Within DFT (r2SCAN), BaZnTe2O7 in Ama2 (at 300 K) is found to have a κ$_{lat}$ (a axis) of 4.6 W m-1 K-1, a κ$_{ph}$ ∥ b of 1.7 W m-1 K-1 and a κ$_{ph}$ ∥ c of 3.4 W m-1 K-1.
Ba$_6$Te$_2$Se$_3$S in C2/m (at 600 K) was studied in r2SCAN+rVV10, where its κ$_{lat}$ (a axis) equals 1.4 W m-1 K-1, its κ$_{ph}$ ∥ b equals 1.6 W m-1 K-1 and its κ$_{ph}$ ∥ c equals 1.4 W m-1 K-1.
Within DFT (r2SCAN), Mg$_2$Al$_3$CrS$_8$ in R$\bar{3}$m (at 600 K) is found to have a κ$_{lat}$ (a axis) of 5.5 W m-1 K-1, a κ$_{ph}$ ∥ b of 5.5 W m-1 K-1 and a κ$_{ph}$ ∥ c of 6.5 W m-1 K-1.
Cu2Sc2Ge4O13 in P21/m (at 600 K) was studied in DFT (r2SCAN), where its phonon thermal conductivity equals 2.1 W m-1 K-1, its lattice thermal conductivity without isotope scattering equals 2.1 W m-1 K-1, its lattice contribution to the thermal conductivity with 100 nm grains equals 1.8 W m-1 K-1, its phonon thermal diffusivity D$_{ph}$ equals 0.70 mm²/s, its volumetric heat capacity at constant volume equals 3.00 MJ/(m³ K) and its heat-capacity-weighted relative anharmonic linewidth (% of phonon frequency) equals 5.5.
Within r2SCAN+rVV10, SmSI in R$\bar{3}$m (at 600 K) is found to have a κ$_{lat}$ (a axis) of 1.4 W m-1 K-1, a κ$_{ph}$ ∥ b of 1.4 W m-1 K-1 and a κ$_{ph}$ ∥ c of 0.38 W m-1 K-1.
calcium tellurate in Pbcn (at 600 K) was studied in DFT (r2SCAN), where its phonon thermal conductivity equals 2.9 W m-1 K-1, its lattice thermal conductivity without isotope scattering equals 2.9 W m-1 K-1, its lattice contribution to the thermal conductivity with 100 nm grains equals 2.2 W m-1 K-1, its phonon thermal diffusivity D$_{ph}$ equals 1.1 mm²/s, its volumetric heat capacity at constant volume equals 2.74 MJ/(m³ K) and its heat-capacity-weighted relative anharmonic linewidth (% of phonon frequency) equals 3.3.
Sr$_2$MnTiO$_6$ in P4/mmm (at 600 K) was studied in r2SCAN+U, where its κ$_{lat}$ (a axis) equals 3.8 W m-1 K-1, its κ$_{ph}$ ∥ b equals 3.8 W m-1 K-1 and its κ$_{ph}$ ∥ c equals 4.7 W m-1 K-1.
Within DFT (r2SCAN), Ag$_2$Cr$_2$SnS$_6$ in C2/m (at 300 K) is found to have a κ$_{lat}$ (a axis) of 5.8 W m-1 K-1, a κ$_{ph}$ ∥ b of 5.0 W m-1 K-1 and a κ$_{ph}$ ∥ c of 6.5 W m-1 K-1.
BaZn$_2$(AsO$_4$)$_2$ in R$\bar{3}$ (at 600 K) was studied in DFT (r2SCAN), where its phonon thermal conductivity equals 1.3 W m-1 K-1, its lattice thermal conductivity without isotope scattering equals 1.3 W m-1 K-1, its lattice contribution to the thermal conductivity with 100 nm grains equals 1.2 W m-1 K-1, its phonon thermal diffusivity D$_{ph}$ equals 0.45 mm²/s, its volumetric heat capacity at constant volume equals 2.90 MJ/(m³ K) and its heat-capacity-weighted relative anharmonic linewidth (% of phonon frequency) equals 7.1.
Within r2SCAN+U, Ca$_4$NiO$_6$ in R$\bar{3}$c (at 600 K) is found to have a phonon thermal conductivity of 2.9 W m-1 K-1, a lattice thermal conductivity without isotope scattering of 2.9 W m-1 K-1, a lattice contribution to the thermal conductivity with 100 nm grains of 2.6 W m-1 K-1, a phonon thermal diffusivity D$_{ph}$ of 0.90 mm²/s, a volumetric heat capacity at constant volume of 3.24 MJ/(m³ K) and a heat-capacity-weighted relative anharmonic linewidth (% of phonon frequency) of 3.6.
Y$_2$Te$_2$S in Ibam (at 600 K) was studied in r2SCAN+rVV10, where its κ$_{lat}$ (a axis) equals 0.91 W m-1 K-1, its κ$_{ph}$ ∥ b equals 1.1 W m-1 K-1 and its κ$_{ph}$ ∥ c equals 0.89 W m-1 K-1.
Within DFT (r2SCAN), manganese aluminum germanide in Pnma (at 600 K) is found to have a phonon thermal conductivity of 1.9 W m-1 K-1, a lattice thermal conductivity without isotope scattering of 2.0 W m-1 K-1, a lattice contribution to the thermal conductivity with 100 nm grains of 1.7 W m-1 K-1, a phonon thermal diffusivity D$_{ph}$ of 0.69 mm²/s, a volumetric heat capacity at constant volume of 2.80 MJ/(m³ K) and a heat-capacity-weighted relative anharmonic linewidth (% of phonon frequency) of 4.7.
BaPdF$_4$ in I4/mcm (at 300 K) was studied in DFT (r2SCAN), where its κ$_{lat}$ (a axis) equals 2.3 W m-1 K-1, its κ$_{ph}$ ∥ b equals 2.3 W m-1 K-1 and its κ$_{ph}$ ∥ c equals 3.2 W m-1 K-1.
Sr$_4$TeSe$_3$ in P2/c (at 300 K) was studied in r2SCAN+rVV10, where its phonon thermal conductivity equals 6.1 W m-1 K-1, its lattice thermal conductivity without isotope scattering equals 6.2 W m-1 K-1, its lattice contribution to the thermal conductivity with 100 nm grains equals 4.0 W m-1 K-1, its phonon thermal diffusivity D$_{ph}$ equals 4.9 mm²/s, its volumetric heat capacity at constant volume equals 1.26 MJ/(m³ K) and its heat-capacity-weighted relative anharmonic linewidth (% of phonon frequency) equals 0.83.
Within DFT (r2SCAN), Na4Al3Ge3O12Cl in P-43n (at 600 K) is found to have a phonon thermal conductivity of 2.6 W m-1 K-1, a lattice thermal conductivity without isotope scattering of 2.6 W m-1 K-1, a lattice contribution to the thermal conductivity with 100 nm grains of 1.9 W m-1 K-1, a phonon thermal diffusivity D$_{ph}$ of 1.1 mm²/s, a volumetric heat capacity at constant volume of 2.34 MJ/(m³ K) and a heat-capacity-weighted relative anharmonic linewidth (% of phonon frequency) of 5.1.
Within r2SCAN+rVV10, o'-phosphoric anhydride in Pnma (at 300 K) is found to have a phonon thermal conductivity of 7.9 W m-1 K-1, a lattice thermal conductivity without isotope scattering of 8.0 W m-1 K-1, a lattice contribution to the thermal conductivity with 100 nm grains of 6.1 W m-1 K-1, a phonon thermal diffusivity D$_{ph}$ of 3.6 mm²/s, a volumetric heat capacity at constant volume of 2.18 MJ/(m³ K) and a heat-capacity-weighted relative anharmonic linewidth (% of phonon frequency) of 1.2.